| Crystal | Space group | Case | Method | Result |
|---|---|---|---|---|
| Sn6CuTe2 | P-62m, no. 189 | - | GGA-PBEsol | mean atomic volume 26.2 Å^3/atom |
| Fe2Co2Pd3 | R3m, no. 160 | +1.6% isotropic strain within the (0001) plane | r²SCAN | mean atomic volume 13.6 Å^3/atom |
| HfZrFe4 | F-43m | - | r²SCAN | net magnetization 1.21 μB per atom |
| Mg3TeSe2 | Immm, no. 71 | +1% isotropic strain within the (010) plane | r²SCAN | m_h* (harmonic average over directions) 0.517 m_0; E(ε) − E(0) 1.654 meV per atom; average in-plane normal stress (+ tensile, − compressive) 1.177 GPa |
| BaGd2S4 | Pnma | at 300 K | r2SCAN+rVV10 | median velocity of phonons carrying heat along the worst-conducting direction 1.5 km s⁻¹; median relaxation time τ of the heat carriers in the most thermally resistive direction 21 ps |
| AlB2-type CrB2 | P6/mmm | (0001) surface, ending in Cr over 2 B and, on the other side, ending in 2 B over Cr | r²SCAN | mean E_surf 2.87 J/m^2; azimuthally averaged mean surface stress (tensile > 0) 1.2 N/m |
| PdTi2S6 | P-1 | - | r2SCAN+rVV10 | 45 component of the elastic stiffness tensor in Voigt notation 0.8 GPa; 46 component of the elastic stiffness tensor in Voigt notation 2.8 GPa; 56 component of the elastic stiffness tensor in Voigt notation 2.3 GPa |
| KSmTe2 | R-3m, no. 166 | negative charge carriers (e⁻) | HSE | 900 K Seebeck coefficient when doped to 1e+18 carriers per cubic centimeter -672 μV/K; 900 K Seebeck coefficient when doped to 1e+19 carriers per cubic centimeter -474 μV/K; 900 K Seebeck coefficient when doped to 1e+20 carriers per cubic centimeter -279 μV/K; 900 K Seebeck coefficient when doped to 1e+21 carriers per cubic centimeter -113 μV/K |